First-principles data

As measured, Bi4GeTe7 (P-3m1) has a band gap of 0.22 eV (0 K). We ran HSE06 on Bi4GeTe7 in P-3m1 and found that its calculated band gap is 0.95 eV.
In experiments on ZnSe (P63mc), the band gap is 2.8 eV (wurtzite, 0 K, direct). We ran HSE06 on wurtzite ZnSe in P63mc and found that its calculated band gap is 2.52 eV.
When CaPu₃Br₈ in R3̄m is calculated with HSE06, the calculated band gap is 0.87 eV.
When BaVNiP₂ in I4̄m2 ((110) biaxial strain, ε = +1.6%) is calculated with HSE06, the calculated band gap is 0.00 eV.
We ran HSE06 on K₂CAsPO₇ in P2₁/m and found that its calculated band gap is 5.79 eV.
We ran r2SCAN+rVV10 on AgSe₄ in P2₁/c and found that its calculated band gap is 0.00 eV.
When Ti₄AuGaC₂ in P6̄m2 is calculated with r²SCAN, the calculated band gap is 0.00 eV.
We ran DD-r2SCANH on K2AgAuH6 in I4/mmm and found that its calculated band gap is 3.12 eV.